Simulation summary

[LDA] Ba3Sr3Sn2O2 (barium strontium tin oxide) (R-3m, #166), 2/2 SL: formation energy = -1.80 eV atom⁻¹
[HSE06] CaZnSi (calcium zinc silicide) (C2/m, #12): formation energy = -0.38 eV atom⁻¹
[BLYP] B20 chromium monosilicide: formation energy = -0.02 eV atom⁻¹; vs experiment: formation enthalpy = -15 kcal/mol, or -0.325 eV/atom (298 K)
[HSE06] Pd8Sn3 intermetallic (C2/m, #12): formation energy = -0.66 eV atom⁻¹
[PET-OMat-S (machine-learned potential)] TiNbNi2 intermetallic (Imma, #74): formation energy = -0.26 eV atom⁻¹
[r2SCAN+rVV10] C12H20N2OSi (P21): formation energy = -0.16 eV atom⁻¹
[r2SCAN] Cr5Rh6Pt intermetallic (Immm, #71): formation energy = -0.18 eV atom⁻¹
[MACE-MPA-0 (machine-learned potential)] CaPdS2O (Cmcm, #63): formation energy = -1.07 eV atom⁻¹
[r2SCAN+rVV10] CsH2I3 (P-1): formation energy = -0.59 eV atom⁻¹
[r2SCAN] Y5Rh2Ir (Pbam): formation energy = -0.72 eV atom⁻¹
[r2SCAN+rVV10] In5Se8 (indium selenide) (F-43m, #216), without spin polarization: formation energy = -0.59 eV atom⁻¹
[vdW-DF-C09] TaNbNi3 intermetallic (P4mm, #99) (remark: doubtful: it includes the strain energy of another functional's geometry): formation energy = -0.27 eV atom⁻¹